beta′-MoO3 was studied in r²SCAN, where its elastic constant (C44) equals 36.3 GPa, its elastic constant (C55) equals 47.6 GPa, its elastic constant (C66) equals 58.4 GPa, its elastic constant (C15) equals 11.5 GPa, its elastic constant (C25) equals 18.2 GPa and its elastic constant (C35) equals 10.8 GPa.
Within r²SCAN, CaYPtSi3 (space group Imm2) is found to have an elastic constant (C11) of 107 GPa, an elastic constant (C12) of 79.9 GPa, an elastic constant (C13) of 70.0 GPa, an elastic constant (C22) of 139 GPa, an elastic constant (C23) of 76.5 GPa and an elastic constant (C33) of 228 GPa.
Within r2SCAN+U+rVV10, C5H6N2NiO6 (space group P-1) is found to have an elastic constant (C45) of 10.1 GPa, an elastic constant (C46) of -3.4 GPa and an elastic constant (C56) of -7.6 GPa.
K2Te2O5 (space group P21/c) was studied in r²SCAN, where its elastic constant (C11) equals 64.8 GPa, its elastic constant (C12) equals 16.9 GPa, its elastic constant (C13) equals 17.2 GPa, its elastic constant (C22) equals 52.8 GPa, its elastic constant (C23) equals 21.6 GPa and its elastic constant (C33) equals 58.4 GPa.
Within r²SCAN, eta2-CuAl (space group C2/m) is found to have an elastic constant (C11) of 215 GPa, an elastic constant (C12) of 66.7 GPa, an elastic constant (C13) of 79.7 GPa, an elastic constant (C22) of 254 GPa, an elastic constant (C23) of 77.0 GPa and an elastic constant (C33) of 235 GPa.
Within r²SCAN, CaCu2Al2 (space group I4/mmm) is found to have an elastic constant (C11) of 120 GPa, an elastic constant (C12) of 48.5 GPa, an elastic constant (C13) of 62.8 GPa, an elastic constant (C33) of 116 GPa, an elastic constant (C44) of 44.8 GPa and an elastic constant (C66) of 39.9 GPa.
Ba8V7O22 (space group C2/m) was studied in r2SCAN+U, where its elastic constant (C46) equals -2.5 GPa.
Ca8Ir2Sn (space group C2) was studied in r²SCAN, where its elastic constant (C46) equals 1.9 GPa.
Within r²SCAN, Ti4Ir2Pd3 (space group C2/m) is found to have an elastic constant (C44) of 69.6 GPa, an elastic constant (C55) of 48.7 GPa, an elastic constant (C66) of 90.2 GPa, an elastic constant (C15) of 20.6 GPa, an elastic constant (C25) of -27.4 GPa and an elastic constant (C35) of -15.9 GPa.
Na2LiP3O9·4H2O (space group P-1) was studied in r²SCAN, where its elastic constant (C24) equals -2.1 GPa, its elastic constant (C25) equals 2.9 GPa, its elastic constant (C26) equals 3.9 GPa, its elastic constant (C34) equals -3.6 GPa, its elastic constant (C35) equals -1.3 GPa and its elastic constant (C36) equals 2.8 GPa.
Within r2SCAN+U, Ba4MnSn3O12 (space group Im-3m) is found to have an elastic constant (C11) of 294 GPa, an elastic constant (C12) of 92.9 GPa and an elastic constant (C44) of 111 GPa.
Mn2AlCr3Se8 (space group R-3m) was studied in r²SCAN, where its elastic constant (C11) equals 120 GPa, its elastic constant (C12) equals 55.2 GPa, its elastic constant (C13) equals 47.5 GPa, its elastic constant (C33) equals 126 GPa, its elastic constant (C44) equals 27.4 GPa and its elastic constant (C14) equals 8.4 GPa.
Within r2SCAN+U+rVV10, NaMo6Cl13 (space group P-1) is found to have an elastic constant (C44) of 13.1 GPa, an elastic constant (C55) of 11.3 GPa, an elastic constant (C66) of 10.7 GPa, an elastic constant (C14) of -1.7 GPa, an elastic constant (C15) of 0.0 GPa and an elastic constant (C16) of -0.6 GPa.
Within r²SCAN, Lu(OH)Se (space group P21/m) is found to have an elastic constant (C11) of 157 GPa, an elastic constant (C12) of 44.6 GPa, an elastic constant (C13) of 49.8 GPa, an elastic constant (C22) of 125 GPa, an elastic constant (C23) of 38.4 GPa and an elastic constant (C33) of 111 GPa.
Within r²SCAN, Li5Nb6O18 (space group P1) is found to have an elastic constant (C45) of 1.2 GPa, an elastic constant (C46) of 2.3 GPa and an elastic constant (C56) of -0.1 GPa.
La3Al2VO9 (space group C2/m) was studied in r2SCAN+U, where its elastic constant (C46) equals 8.9 GPa.
pyroxene LiGe2VO6 was studied in r2SCAN+U, where its elastic constant (C46) equals 0.1 GPa.
Within r²SCAN, BaLa2Cu6 (space group P6/mmm) is found to have an elastic constant (C11) of 91.0 GPa, an elastic constant (C12) of 62.5 GPa, an elastic constant (C13) of 44.4 GPa, an elastic constant (C33) of 70.8 GPa and an elastic constant (C44) of 17.1 GPa.
Within r²SCAN, SrY5 (space group Amm2) is found to have an elastic constant (C44) of 21.1 GPa, an elastic constant (C55) of 21.3 GPa and an elastic constant (C66) of 21.7 GPa.
Ca8AgN4 (space group I4/m) was studied in r²SCAN, where its elastic constant (C16) equals 6.4 GPa.
Mn2(SO4)3 (space group P21/c) was studied in r2SCAN+U, where its elastic constant (C46) equals -5.0 GPa.
Within r2SCAN+rVV10, Ba2TbInSe5 (space group Cmc21) is found to have an elastic constant (C44) of 20.2 GPa, an elastic constant (C55) of 34.2 GPa and an elastic constant (C66) of 25.8 GPa.
Within r²SCAN, NaVO2F2 (space group P21) is found to have an elastic constant (C11) of 86.1 GPa, an elastic constant (C12) of 43.5 GPa, an elastic constant (C13) of 14.8 GPa, an elastic constant (C22) of 120 GPa, an elastic constant (C23) of 29.1 GPa and an elastic constant (C33) of 82.2 GPa.
Within r²SCAN, Gd3Si2S8Br (space group C2/c) is found to have an elastic constant (C44) of 35.7 GPa, an elastic constant (C55) of 15.6 GPa, an elastic constant (C66) of 8.0 GPa, an elastic constant (C15) of 9.2 GPa, an elastic constant (C25) of -4.2 GPa and an elastic constant (C35) of -5.2 GPa.